Simulation summary

r²SCAN predicts that Pt₂GeSi [#31] has a magnetic moment per formula unit of 0.00 μB.
r2SCAN+rVV10 gives ZrO(C₄O₄) [#83] a total spin moment of 0.00 μB per formula unit.
r2SCAN+rVV10 gives BiSnTe₄ [#164] a magnetic moment of 0.00 μB/formula unit.
r²SCAN predicts that ScMgAu₂Si₂ [#187] has a total magnetic moment of 0.00 μB/formula unit.
r²SCAN gives KZn₁₁ [#141] a net moment per formula unit of 0.00 μB.
GGA-PBEsol predicts that YHf₃N₅ [#63] has a total magnetic moment of 0.00 μB/formula unit.
r²SCAN gives RbBaSi4 [C2221] a total spin moment of 0.00 μB/formula unit.
HSE06+D3 predicts that SrTaO₂N [#19] has a magnetic moment per formula unit of 0.00 μB.
r²SCAN gives Hf₃Co₈Cu [#63] a total spin moment per formula unit of 9.99 μB.
r²SCAN predicts that AgRh₂S₄ [#227] has a net moment per formula unit of 0.00 μB.
r²SCAN gives KFeP₃O₉ [#146] (remark: another spin order may be lower) a net moment of 4.00 μB/formula unit.
GGA-PBE predicts that EuTlSSe [R3m] (remark: another spin order may be lower) has a net magnetic moment of 6.11 μB/formula unit.